{"compound": "WMoIrAg", "space_group": "Pmm2", "method": "DFT-PBEsol", "softest optical mode frequency at q = 0 (negative if unstable) [cm⁻¹]": 101.1, "total EPC strength λ": 0.592, "electron mean free path λ (300 K) [nm]": 4.465}
{"compound": "NiCl2", "system": "sheet", "method": "MACE-MPA-0+D3(BJ) (machine-learned potential)", "softest optical mode frequency at q = 0 (negative if unstable) [cm⁻¹]": 163.6}
{"compound": "hexagonal BaLiAs", "space_group": "P-6m2", "system": "+2.4% (0001) biaxial strain", "method": "DFT-PBE", "softest optical mode frequency at q = 0 (negative if unstable) [cm⁻¹]": 69.28}
{"compound": "AlB2-type yttrium diboride", "method": "PET-MAD-S 1.6 (machine-learned potential)", "softest optical mode frequency at q = 0 (negative if unstable) [cm⁻¹]": 323.0}
{"compound": "orthorhombic MoWSe4", "space_group": "Pmmn", "method": "PBE+D3(BJ)", "softest optical mode frequency at q = 0 (negative if unstable) [cm⁻¹]": 27.95}
{"compound": "tetragonal AgCuTi2", "space_group": "P4/mmm", "method": "PET-OMAD-S (machine-learned potential)", "softest optical mode frequency at q = 0 (negative if unstable) [cm⁻¹]": 93.79}
{"compound": "tetragonal MgPb2Se2Te", "space_group": "I4/mmm", "method": "PET-MAD-S 1.6 (machine-learned potential)", "softest optical mode frequency at q = 0 (negative if unstable) [cm⁻¹]": 27.23}
{"compound": "cubic W7Ta", "space_group": "Im-3m", "method": "DFT-PBEsol", "softest optical mode frequency at q = 0 (negative if unstable) [cm⁻¹]": 140.2, "electron mean free path λ (300 K) [nm]": 23.25}
{"compound": "trigonal AlWN2", "space_group": "P3m1", "method": "PET-OMAD-S (machine-learned potential)", "softest optical mode frequency at q = 0 (negative if unstable) [cm⁻¹]": 280.4}
{"compound": "tetragonal HgMgS2", "space_group": "P-4m2", "system": "+1% (001) biaxial strain", "method": "DFT-PBEsol", "softest optical mode frequency at q = 0 (negative if unstable) [cm⁻¹]": 54.62, "lattice thermal conductivity at 300 K, averaged over x, y and z [W/m-K]": 2.865, "lattice contribution to the thermal conductivity normal to the c axis at 300 K [W/m-K]": 3.411, "c-axis κ_lat at 300 K [W/m-K]": 1.775, "orientation-averaged phonon thermal conductivity at 300 K for isotopically pure material [W/m-K]": 2.901}
{"compound": "tetragonal HfSiC2", "space_group": "P-4m2", "system": "-1% uniaxial strain parallel to [100]", "method": "DFT-PBEsol", "softest optical mode frequency at q = 0 (negative if unstable) [cm⁻¹]": 207.5}
{"compound": "WSeTe", "space_group": "R3m", "method": "PBE+D3(BJ)", "softest optical mode frequency at q = 0 (negative if unstable) [cm⁻¹]": 140.8, "lattice thermal conductivity at 300 K, averaged over x, y and z [W/m-K]": 21.24, "lattice contribution to the thermal conductivity normal to the c axis at 300 K [W/m-K]": 29.99, "c-axis κ_lat at 300 K [W/m-K]": 3.751, "orientation-averaged phonon thermal conductivity at 300 K for isotopically pure material [W/m-K]": 22.16}
{"compound": "tetragonal NbAlPb2O6", "space_group": "P4/mmm", "system": "under biaxial strain of +2% in the (001) plane, other dimensions fixed", "method": "DFT-PBE", "softest optical mode frequency at q = 0 (negative if unstable) [cm⁻¹]": -188.0}
{"compound": "ZnO", "space_group": "P42/mnm", "system": "+3% biaxial strain in the (001) plane, other dimensions held", "method": "DFT-PBEsol", "remark": "doubtful", "softest optical mode frequency at q = 0 (negative if unstable) [cm⁻¹]": 71.10, "average electronic part of the relative permittivity": 5.763, "directionally averaged long-wavelength refractive index": 2.401, "measured": "unstrained ZnO (P63mc): electronic permittivity 3.73; unstrained ZnO (zincite, P63mc): refractive index 2.013 (at 589 nm)"}
{"compound": "NaBiS2", "space_group": "R-3m", "system": "-0.8% biaxial strain in the (0001) plane", "method": "DFT-PBEsol", "softest optical mode frequency at q = 0 (negative if unstable) [cm⁻¹]": 95.69, "average electronic part of the relative permittivity": 8.606, "directionally averaged long-wavelength refractive index": 2.934}
{"compound": "tetragonal TlInSe2", "space_group": "I4/mcm", "method": "PET-OMAD-S (machine-learned potential)", "softest optical mode frequency at q = 0 (negative if unstable) [cm⁻¹]": 17.67}